Simulation summary

formula & symmetry & theory & average second-order on-site IFC of Li atoms [N/m] & average second-order on-site IFC of Re atoms [N/m] & average second-order on-site IFC of N atoms [N/m] \\
\hline
ReLi5N4 & Pmmn, orthorhombic & r2SCAN & 72 & 982 & 282 \\